DFT results

| Compound | Symmetry | Case | Method | Remark | Result |
|---|---|---|---|---|---|
| Mg3WO6 | R-3 | - | DFT (r2SCAN) | - | nearest neighbours (W–O) 1.91 Å; nearest neighbours (Mg–O) 2.01 Å |
| ZrPd5Au6 | Immm | - | DFT (r2SCAN) | - | mean interband ε2 from 800 to 2500 nm 41 |
| Ca₂Mg₁₂Al₇ | P3̄ | - | DFT (r2SCAN) | metallic, and in good metals electrons carry most of the heat | bulk over shear modulus 1.69; longitudinal sound speed 6.33 km/s; transverse sound speed 3.64 km/s; mean sound speed 4.04 km/s; Debye temperature 432 K; minimum lattice thermal conductivity 0.98 W/(m K) |
| NaLuPo₂ | R3̄m | - | revTPSS | doubtful: it includes the strain energy of another functional's geometry | energy of formation -1.09 eV per atom |
| VIr₅Al₄ | P4/mmm | - | DFT (r2SCAN) | metallic, and in good metals electrons carry most of the heat | bulk over shear modulus 1.82; longitudinal sound speed 5.63 km/s; transverse sound speed 3.17 km/s; mean sound speed 3.52 km/s; Debye temperature 440 K; minimum lattice thermal conductivity 1.2 W/(m K) |
| NbFeRu₂ | Fm3̄m | - | r2SCAN+SOC | - | orbital moments (spins along a, Nb) -0.004 μB; orbital moments (spins along a, Fe) 0.059 μB; orbital moments (spins along a, Ru) 0.027 μB |
| P-6m2 WN(10-10) on Fm-3m MgSe(100) | - | - | r2SCAN+rVV10 | this method failed a lab check: work of separation | work of separation 0.403 J/m² |
| SnGe₂Si₃N₈ | R3̄m | neutral point defect Sn_Si, 28-atom supercell, elemental reference states | DFT (LDA) | doubtful: it includes the strain energy of another functional's geometry | defect formation energy 4.14 eV |
| Sc₂WO₆ | P321 | - | hybrid DFT (HSE06) | - | computed least direct gap 4.67 eV; computed band gap with spin-orbit coupling 4.50 eV; computed least direct gap with spin-orbit coupling 4.62 eV |
| La4Ga2Pb3Ge3 | C2 | - | PET-OMAD-S (machine-learned potential) | - | lowest optical phonon at the zone centre (negative if imaginary) -45.60 cm⁻¹ |
| Rb₂TlFeO₄ | I4̄ | - | r2SCAN+U | - | mean electron mass 0.67 electron masses |
| CrVO4-type TlPO₄ | - | - | DFT (r2SCAN) | - | electron Frohlich coupling 2.52; electron polaron binding 98 meV; electron polaron mass 0.55 m_e; hole Frohlich coupling 5.35; hole polaron binding 220 meV; mean longitudinal polar phonon 38 meV |
| C₁₄H₁₂CuN₂O₁₀ | P1̄ | - | r2SCAN+rVV10 | - | energy above hull 161 meV/atom; cohesive energy 5.14 eV/atom; density 1.96 g/cm³ |
| Ba₃SiI₂ | Fddd | point defect As_Si, on 1 of 4 sublattice sites | hybrid DFT (HSE06) | - | computed widest gap near the Fermi level 0.568 eV; computed gap between filled and empty levels 0.000 eV |
| LaTeCl | P4/nmm | for T = 600 K | r2SCAN+rVV10 | - | frequency below which heat is carried (50%) 64 cm-1; frequency below which heat is carried (90%) 175 cm-1 |
| NaSmCoWO₆ | P2₁ | - | r2SCAN+U shifted to the HSE06 gap | - | refractive index at long wavelengths 2.14; electronic permittivity 4.59; refractive index at 589 nm 2.21; birefringence at long wavelengths 0.056; birefringence at 589 nm 0.070; Abbe number 21 |